Computed values

## 2H-VSe2, freestanding sheet, 3-layer stack
rVV10 results
cleavage energy Ecl: 0.45 J/m^2

## trigonal MnPd2O6 (space group P-31m), freestanding sheet, 2-layer stack
rVV10 results
cleavage energy Ecl: 0.48 J/m^2

## monoclinic USeO5 (space group P21/m), freestanding sheet, 1-layer-thick film
r2SCAN+D3(BJ) results
cleavage energy Ecl: 0.40 J/m^2

## orthorhombic ZrGeSSe3 (space group Cmc21), freestanding sheet, 2-layer stack
PET-OMat-S+D3(BJ) (machine-learned potential) results
cleavage energy Ecl: 0.44 J/m^2

## TaNi2S3 (space group P21/m), sheet, 1 layer
rev-vdW-DF2 results
cleavage energy Ecl: 0.39 J/m^2

## rhombohedral In7GaSe8 (space group R3m), freestanding sheet, 1-layer-thick film
r2SCAN+D3(BJ) results
cleavage energy Ecl: 0.27 J/m^2

## CrS2 (space group R3m), sheet, 2 layers
HSE06+D3 results
cleavage energy Ecl: 0.35 J/m^2

## Li2TeCl6 (space group P-31m), sheet, 2 layers
HSE06+D3 results
cleavage energy Ecl: 0.14 J/m^2

## NbF4 (space group I4/mmm), sheet, 1 layer
rVV10 results
cleavage energy Ecl: 0.41 J/m^2

## trigonal Ta2NiS4 (space group P-3m1), freestanding sheet, 1-layer-thick film
LDA results
cleavage energy Ecl: 0.23 J/m^2

## monoclinic Zr2Sn3S5Se5 (space group Cm), freestanding sheet, 2-layer stack
rVV10 results
cleavage energy Ecl: 0.38 J/m^2

## triclinic HgVO3 (space group P-1), freestanding sheet, 1-layer-thick film
PET-OMat-S+D3(BJ) (machine-learned potential) results
remark: doubtful: it relaxed to a cell whose proportions differ from the given one's by over 8%
cleavage energy Ecl: 0.80 J/m^2

## orthorhombic AuInTe2 (space group Pccm), freestanding sheet, 2-layer stack
HSE06+D3 results
cleavage energy Ecl: 0.25 J/m^2

## orthorhombic GaAlSe3 (space group Cmc21), freestanding sheet, 1-layer-thick film
HSE06+D3 results
cleavage energy Ecl: 0.23 J/m^2

## monoclinic TaW2S3Se3 (space group Cm), freestanding sheet, 1-layer-thick film
rVV10 results
cleavage energy Ecl: 0.50 J/m^2

## monoclinic W2Mo3S9Se (space group Cm), freestanding sheet, 1-layer-thick film
r2SCAN+D3(BJ) results
cleavage energy Ecl: 0.45 J/m^2

## rhombohedral TiVSnS6 (space group R3), freestanding sheet, 2-layer stack
rev-vdW-DF2 results
remark: doubtful: the cells may differ in a second way, such as a distortion that only some of them made, so their differences needn't come from the stated change
cleavage energy Ecl: 0.36 J/m^2

## hexagonal PbO (space group P63mc), freestanding sheet, 2-layer stack
rVV10 results
cleavage energy Ecl: 0.40 J/m^2

## rhombohedral MoSSe (space group R3m), freestanding sheet, 4-layer stack
r2SCAN+D3(BJ)+SOC results
cleavage energy Ecl: 0.48 J/m^2